Computed values

Compound  Symmetry  Theory  Result
Pt-Zn-Ga compound Pt<sub>9</sub>ZnGa<sub>2</sub>  P4/mmm  DFT (r2SCAN)  occupation n_4p per Ga atom 2.1; DOS-weighted average of E − E<sub>F</sub> over occupied Ga 4p states -4.97 eV
SiBiP  Pc  r2SCAN+rVV10  occupation n_3p per Si atom 2.5; occupation n_6s per Bi atom 1.9; DOS-weighted average of E − E<sub>F</sub> over occupied Bi 6s states -10.84 eV; occupation n_6p per Bi atom 3.0; DOS-weighted average of E − E<sub>F</sub> over occupied Bi 6p states -2.72 eV; occupation n_3p per P atom 3.6
Ca-Mn-Al compound CaMnAl<sub>4</sub>  Pmma  DFT (r2SCAN)  occupation n_3d per Mn atom 6.0; DOS-weighted average of E − E<sub>F</sub> over occupied Mn 3d states -2.34 eV; occupation n_3p per Al atom 2.4; DOS-weighted average of E − E<sub>F</sub> over occupied Al 3p states -3.19 eV
Zr-Bi compound ZrBi<sub>2</sub>  I4/mcm  r2SCAN+rVV10  occupation n_4d per Zr atom 3.2; DOS-weighted average of E − E<sub>F</sub> over occupied Zr 4d states -2.01 eV; occupation n_6s per Bi atom 1.7; DOS-weighted average of E − E<sub>F</sub> over occupied Bi 6s states -11.11 eV; occupation n_6p per Bi atom 3.3; DOS-weighted average of E − E<sub>F</sub> over occupied Bi 6p states -2.88 eV
double perovskite InBa<sub>2</sub>SbO<sub>6</sub>  -  DFT (r2SCAN)  occupation n_5p per Ba atom 5.9; barium 5p band centre (filled states only, valence band top at zero) -10.31 eV; occupation n_5s per In atom 0.5; indium 5s band centre (filled states only, valence band top at zero) -5.65 eV; occupation n_5p per In atom 0.8; indium 5p band centre (filled states only, valence band top at zero) -3.71 eV
C<sub>2</sub>H<sub>4</sub>N<sub>8</sub>O<sub>2</sub>Rb<sub>2</sub>  P2<sub>1</sub>/c  r2SCAN+rVV10  occupation n_4p per Rb atom 6.0; rubidium 4p band centre (filled states only, valence band top at zero) -8.67 eV; occupation n_2p per C atom 2.5; carbon 2p band centre (filled states only, valence band top at zero) -5.85 eV; occupation n_2p per O atom 5.1; oxygen 2p band centre (filled states only, valence band top at zero) -3.21 eV
Ru-Pd compound RuPd<sub>4</sub>  I4/m  DFT (r2SCAN)  occupation n_4d per Ru atom 7.0; DOS-weighted average of E − E<sub>F</sub> over occupied Ru 4d states -2.86 eV; occupation n_4d per Pd atom 9.2; DOS-weighted average of E − E<sub>F</sub> over occupied Pd 4d states -2.85 eV
BaLa5In4  P4/mmm  DFT (r2SCAN)  occupation n_5s per In atom 1.2; DOS-weighted average of E − E<sub>F</sub> over occupied In 5s states -5.35 eV; occupation n_5p per In atom 1.9; DOS-weighted average of E − E<sub>F</sub> over occupied In 5p states -1.46 eV
SnAgGeS<sub>4</sub>  Imma  DFT (r2SCAN)  occupation n_4d per Ag atom 9.8; DOS-weighted average of E − E<sub>F</sub> over occupied Ag 4d states -4.14 eV; occupation n_5s per Sn atom 1.2; DOS-weighted average of E − E<sub>F</sub> over occupied Sn 5s states -9.08 eV; occupation n_5p per Sn atom 1.9; occupation n_4s per Ge atom 1.6
FrCe<sub>2</sub>CuSe<sub>4</sub> (francium cerium copper selenide)  Cmcm  r2SCAN+rVV10  occupation n_5d per Ce atom 1.8; occupation n_4f per Ce atom 1.3; cerium 4f band centre (filled states only, valence band top at zero) -0.20 eV; occupation n_3d per Cu atom 9.8; copper 3d band centre (filled states only, valence band top at zero) -2.16 eV; occupation n_4p per Se atom 4.7
Ba<sub>2</sub>MnTaO<sub>6</sub> (barium manganese tantalum oxide)  C2/c  r2SCAN+U  occupation n_2p per O atom 5.1; oxygen 2p band centre (filled states only, valence band top at zero) -2.82 eV
NbI5  P21/c  r2SCAN+rVV10  occupation n_4d per Nb atom 3.9; occupation n_5p per I atom 5.1; iodine 5p band centre (filled states only, valence band top at zero) -2.07 eV
C<sub>12</sub>H<sub>10</sub>ClF<sub>3</sub>O<sub>3</sub>  P-1  r2SCAN+rVV10  occupation n_3p per Cl atom 5.0; chlorine 3p band centre (filled states only, valence band top at zero) -3.55 eV; occupation n_2p per F atom 5.1; fluorine 2p band centre (filled states only, valence band top at zero) -6.38 eV
Ba<sub>3</sub>Zn<sub>5</sub>In<sub>2</sub>O<sub>11</sub> (barium zinc indium oxide)  F-43m  DFT (r2SCAN)  occupation n_5p per In atom 0.7; indium 5p band centre (filled states only, valence band top at zero) -3.00 eV; occupation n_2p per O atom 5.3; oxygen 2p band centre (filled states only, valence band top at zero) -2.12 eV
W-Rh-Pt compound W<sub>2</sub>RhPt  Cmmm  DFT (r2SCAN)  occupation n_5d per W atom 4.9; DOS-weighted average of E − E<sub>F</sub> over occupied W 5d states -3.27 eV; occupation n_4d per Rh atom 8.2; DOS-weighted average of E − E<sub>F</sub> over occupied Rh 4d states -3.43 eV; occupation n_5d per Pt atom 8.7; DOS-weighted average of E − E<sub>F</sub> over occupied Pt 5d states -4.89 eV
C<sub>12</sub>H<sub>32</sub>Au<sub>2</sub>Cl<sub>8</sub>N<sub>2</sub>O<sub>6</sub>  P-1  r2SCAN+rVV10  occupation n_2p per N atom 3.6; nitrogen 2p band centre (filled states only, valence band top at zero) -7.04 eV; occupation n_1s per H atom 0.6; hydrogen 1s band centre (filled states only, valence band top at zero) -5.21 eV; occupation n_5d per Au atom 9.0; gold 5d band centre (filled states only, valence band top at zero) -4.01 eV